Calculations on L21 Ru2FeSi with r2SCAN yield a net spin moment of 1.02 μB/atom.